Computed values

Crystal; Space group; Case; Theory; Remark; Result
SrCaO2; R-3m; holes; HSE06 with spin–orbit coupling; -; "Seebeck coefficient at 300 K (doping 1e+18 per cm³) 648 μV/K; Seebeck coefficient at 300 K (doping 1e+19 per cm³) 451 μV/K; Seebeck coefficient at 300 K (doping 1e+20 per cm³) 264 μV/K; Seebeck coefficient at 300 K (doping 1e+21 per cm³) 117 μV/K"
SrBi₂B₄O₁₀; No. 2; free holes; HSE06 with spin–orbit coupling; -; "Seebeck coefficient at 300 K (doping 1e+18 per cm³) 702 μV/K; Seebeck coefficient at 300 K (doping 1e+19 per cm³) 504 μV/K; Seebeck coefficient at 300 K (doping 1e+20 per cm³) 306 μV/K; Seebeck coefficient at 300 K (doping 1e+21 per cm³) 106 μV/K"
elpasolite Rb₂KGaF₆; No. 225; conduction electrons; HSE06 with spin–orbit coupling; -; "Seebeck coefficient at 300 K (doping 1e+18 per cm³) -404 μV/K; Seebeck coefficient at 300 K (doping 1e+19 per cm³) -213 μV/K; Seebeck coefficient at 300 K (doping 1e+20 per cm³) -69 μV/K"
SrInAs; Pnma; holes; r2SCAN with spin–orbit coupling; The undoped crystal's own electrons and holes change the coefficient by 10 μV/K or more up to 10²⁰ per cm³ at 300 K, up to 10²⁰ at 600 K and up to 10²⁰ at 900 K, and the second set's often at heavier doping and lower temperature too. Those values, of which some even have their sign reversed, hang on the overlap, and on giving electrons and holes the same relaxation time. r2SCAN can close a real gap. HSE06 gives these bands no gap; "Seebeck coefficient at 300 K (doping 1e+18 per cm³) -10 μV/K; Seebeck coefficient at 300 K (doping 1e+19 per cm³) -9 μV/K; Seebeck coefficient at 300 K (doping 1e+20 per cm³) -2 μV/K; Seebeck coefficient at 300 K (doping 1e+21 per cm³) 13 μV/K"
KSbO₂; No. 15; conduction electrons; r2SCAN with spin–orbit coupling; -; "Seebeck coefficient at 300 K (doping 1e+18 per cm³) -441 μV/K; Seebeck coefficient at 300 K (doping 1e+19 per cm³) -247 μV/K; Seebeck coefficient at 300 K (doping 1e+20 per cm³) -87 μV/K"
orthorhombic SiAs2; Pbam; electrons; r2SCAN with spin–orbit coupling; -; "Seebeck coefficient at 300 K (doping 1e+18 per cm³) -461 μV/K; Seebeck coefficient at 300 K (doping 1e+19 per cm³) -268 μV/K; Seebeck coefficient at 300 K (doping 1e+20 per cm³) -119 μV/K; Seebeck coefficient at 300 K (doping 1e+21 per cm³) -55 μV/K"
AgAlSeS; No. 24; free holes; HSE06 with spin–orbit coupling; -; "Seebeck coefficient at 300 K (doping 1e+18 per cm³) 623 μV/K; Seebeck coefficient at 300 K (doping 1e+19 per cm³) 428 μV/K; Seebeck coefficient at 300 K (doping 1e+20 per cm³) 255 μV/K; Seebeck coefficient at 300 K (doping 1e+21 per cm³) 132 μV/K"
Ta₃AlC₂ MAX phase; -; free holes; HSE06 with spin–orbit coupling; -; "Seebeck coefficient at 300 K (doping 1e+18 per cm³) -19 μV/K; Seebeck coefficient at 300 K (doping 1e+19 per cm³) -15 μV/K; Seebeck coefficient at 300 K (doping 1e+20 per cm³) 20 μV/K; Seebeck coefficient at 300 K (doping 1e+21 per cm³) 37 μV/K"